{"formula": "SrCaScAg4Ge3", "sg": "I2_12_12_1", "xc": "PBEsol", "E_f [eV atom⁻¹]": -0.37}
{"formula": "Co(AsF3)2(AsF6)2", "sg": "P21/c", "xc": "r²SCAN+U+rVV10", "stiffness coefficient c11 [GPa]": 51.3, "stiffness coefficient c12 [GPa]": 10.7, "stiffness coefficient c13 [GPa]": 10.9, "stiffness coefficient c22 [GPa]": 28.4, "stiffness coefficient c23 [GPa]": 11.5, "stiffness coefficient c33 [GPa]": 48.8}
{"formula": "ordered Mg0.5Cd0.5Te (30-1) surface", "sg": "Cm", "case": "MgCdTe2-terminated, with MgCdTe2 beneath, from the bulk band edges", "xc": "HSE06", "surface EA [eV]": 3.68}
{"formula": "silicon carbide", "sg": "F-43m", "case": "Br diffusing interstitially, 3C, singly negative", "xc": "HSE06", "remark": "The final single points moved r2SCAN's barrier by -0.14 eV, so it depends on the k-points, or on which electronic state a run finds", "3D migration energy barrier E_m [eV]": 1.19}
{"formula": "Ni12As5", "sg": "I4/m", "xc": "r2SCAN", "interband contribution to ε_2 at 0.5 eV": 69, "interband contribution to ε_2 at 0.75 eV": 55, "interband contribution to ε_2 at 1 eV": 36, "interband contribution to ε_2 at 1.25 eV": 29, "interband contribution to ε_2 at 1.5 eV": 24, "interband contribution to ε_2 at 2 eV": 16}
{"formula": "A-lanthana", "case": "La_{i}", "xc": "r²SCAN with HSE06 band edges", "remark": "further charges may be stable", "number of unpaired electrons (q = +4)": 1, "number of unpaired electrons (q = +3)": 0.00, "number of unpaired electrons (q = +2)": 1, "number of unpaired electrons (q = +1)": 2}
{"formula": "MgSc2HfO6", "sg": "R3", "xc": "r2SCAN", "electron Fröhlich parameter α_e": 5.06, "E_b (electron polaron) [meV]": 457, "average LO phonon energy [meV]": 84}
{"formula": "ordered In0.8Ga0.2As", "sg": "Imm2", "xc": "PET-OMat-S (machine-learned potential)", "frequency of the lowest Γ-point optical mode (negative values denote imaginary frequencies) [cm^-1]": 45.41}